We ran r2SCAN + SOC on electron transport in SrAg2S2 [P-3m1] and found that its highest power factor normalised by the relaxation time at room temperature is 1.8 ×10¹⁰ W/(m K² s), its highest power factor normalised by the relaxation time at 600 K is 4.8 ×10¹⁰ W/(m K² s) and its highest power factor normalised by the relaxation time at 900 K is 8.7 ×10¹⁰ W/(m K² s). We ran HSE06 + SOC on holes in Ca2SiB2O7 [P-421m] (remark: The holes are so heavy that they may hop rather than move in bands, which the calculation assumes) and found that its highest power factor normalised by the relaxation time at room temperature is 17 ×10¹⁰ W/(m K² s), its highest power factor normalised by the relaxation time at 600 K is 17 ×10¹⁰ W/(m K² s) and its highest power factor normalised by the relaxation time at 900 K is 18 ×10¹⁰ W/(m K² s). When electron transport in Sr2TeS [R-3m] is calculated with HSE06 + SOC, the highest power factor normalised by the relaxation time at room temperature is 10 ×10¹⁰ W/(m K² s), the highest power factor normalised by the relaxation time at 600 K is 28 ×10¹⁰ W/(m K² s) and the highest power factor normalised by the relaxation time at 900 K is 50 ×10¹⁰ W/(m K² s). When electrons in Li6MoN4 [P42/nmc] is calculated with r2SCAN + SOC, the highest power factor normalised by the relaxation time at room temperature is 11 ×10¹⁰ W/(m K² s), the highest power factor normalised by the relaxation time at 600 K is 24 ×10¹⁰ W/(m K² s) and the highest power factor normalised by the relaxation time at 900 K is 33 ×10¹⁰ W/(m K² s). When hole carriers in ZnInGeAs3 [Cm] is calculated with HSE06 + SOC, the highest power factor normalised by the relaxation time at room temperature is 5.8 ×10¹⁰ W/(m K² s), the highest power factor normalised by the relaxation time at 600 K is 20 ×10¹⁰ W/(m K² s) and the highest power factor normalised by the relaxation time at 900 K is 41 ×10¹⁰ W/(m K² s). We ran HSE06 + SOC on hole carriers in La2O2Te (lanthanum oxytelluride) [I4/mmm] and found that its highest power factor normalised by the relaxation time at room temperature is 36 ×10¹⁰ W/(m K² s), its highest power factor normalised by the relaxation time at 600 K is 80 ×10¹⁰ W/(m K² s) and its highest power factor normalised by the relaxation time at 900 K is 110 ×10¹⁰ W/(m K² s). When holes in MgPdF6 [R-3] is calculated with r2SCAN + SOC (remark: The holes are so heavy that they may hop rather than move in bands, which the calculation assumes), the highest power factor normalised by the relaxation time at room temperature is 17 ×10¹⁰ W/(m K² s), the highest power factor normalised by the relaxation time at 600 K is 18 ×10¹⁰ W/(m K² s) and the highest power factor normalised by the relaxation time at 900 K is 17 ×10¹⁰ W/(m K² s). When electron transport in Y2SnTe4 [C2/m] is calculated with r2SCAN + SOC (remark: The undoped crystal's own electrons and holes change the coefficient by 10 μV/K or more up to 10¹⁸ per cm³ at 600 K and up to 10¹⁹ at 900 K, and the second set's often at heavier doping and lower temperature too. Those values hang on the gap, and on giving electrons and holes the same relaxation time. r2SCAN usually makes a gap too narrow. HSE06 gives these bands a gap of 0.77 eV), the highest power factor normalised by the relaxation time at room temperature is 14 ×10¹⁰ W/(m K² s), the highest power factor normalised by the relaxation time at 600 K is 34 ×10¹⁰ W/(m K² s) and the highest power factor normalised by the relaxation time at 900 K is 53 ×10¹⁰ W/(m K² s). We ran r2SCAN + SOC on hole carriers in Al8SbAs7 [F-43m] and found that its maximum PF/τ at room temperature with a Seebeck coefficient of at least 100 μV/K in magnitude is 6.4 ×10¹⁰ W/(m K² s) and its maximum PF/τ at 600 K with a Seebeck coefficient of at least 100 μV/K in magnitude is 23 ×10¹⁰ W/(m K² s). We ran r2SCAN + SOC on hole carriers in MgSeO4 (magnesium selenate) [Pnma] and found that its highest power factor normalised by the relaxation time at room temperature is 13 ×10¹⁰ W/(m K² s) and its highest power factor normalised by the relaxation time at 600 K is 20 ×10¹⁰ W/(m K² s). When electron transport in Na(C2H5O2N)(NO3) (glycine sodium nitrate) [Cc] is calculated with HSE06 + SOC, the highest power factor normalised by the relaxation time at room temperature is 7.5 ×10¹⁰ W/(m K² s), the highest power factor normalised by the relaxation time at 600 K is 10 ×10¹⁰ W/(m K² s) and the highest power factor normalised by the relaxation time at 900 K is 9.7 ×10¹⁰ W/(m K² s). When electron transport in ZnSnAs2 (zinc tin diarsenide) [R3m] is calculated with r2SCAN + SOC (remark: The undoped crystal's own electrons and holes change the coefficient by 10 μV/K or more up to 10¹⁹ per cm³ at 300 K, up to 10²⁰ at 600 K and up to 10²⁰ at 900 K, and the second set's often at heavier doping and lower temperature too. Those values hang on the gap, and on giving electrons and holes the same relaxation time. r2SCAN usually makes a gap too narrow. HSE06 gives these bands a gap of 0.04 eV), the highest power factor normalised by the relaxation time at room temperature is 13 ×10¹⁰ W/(m K² s), the highest power factor normalised by the relaxation time at 600 K is 33 ×10¹⁰ W/(m K² s) and the highest power factor normalised by the relaxation time at 900 K is 57 ×10¹⁰ W/(m K² s). We ran HSE06 + SOC on electron transport in TeSe2 [R-3m] and found that its highest power factor normalised by the relaxation time at 600 K is 17 ×10¹⁰ W/(m K² s) and its highest power factor normalised by the relaxation time at 900 K is 30 ×10¹⁰ W/(m K² s). We ran HSE06 + SOC on electron transport in GaMoO4F [P4/nmm] and found that its highest power factor normalised by the relaxation time at room temperature is 12 ×10¹⁰ W/(m K² s), its highest power factor normalised by the relaxation time at 600 K is 25 ×10¹⁰ W/(m K² s) and its highest power factor normalised by the relaxation time at 900 K is 36 ×10¹⁰ W/(m K² s). We ran HSE06 + SOC on electron transport in Zr2Al4C5 [R-3m] and found that its highest power factor normalised by the relaxation time at room temperature is 0.89 ×10¹⁰ W/(m K² s), its highest power factor normalised by the relaxation time at 600 K is 2.9 ×10¹⁰ W/(m K² s) and its highest power factor normalised by the relaxation time at 900 K is 6.2 ×10¹⁰ W/(m K² s). We ran r2SCAN + SOC on electron transport in hexagonal trisodium phosphide and found that its highest power factor normalised by the relaxation time at room temperature is 1.5 ×10¹⁰ W/(m K² s), its highest power factor normalised by the relaxation time at 600 K is 4.1 ×10¹⁰ W/(m K² s) and its highest power factor normalised by the relaxation time at 900 K is 7.3 ×10¹⁰ W/(m K² s). We ran HSE06 + SOC on electron transport in Sr2LaNbO6 [P21/c] and found that its maximum PF/τ at room temperature with a Seebeck coefficient of at least 100 μV/K in magnitude is 15 ×10¹⁰ W/(m K² s). We ran r2SCAN + SOC on hole carriers in Na2Cd(SO4)2 (sodium cadmium sulfate) [C2/c] and found that its highest power factor normalised by the relaxation time at room temperature is 11 ×10¹⁰ W/(m K² s), its highest power factor normalised by the relaxation time at 600 K is 15 ×10¹⁰ W/(m K² s) and its highest power factor normalised by the relaxation time at 900 K is 14 ×10¹⁰ W/(m K² s).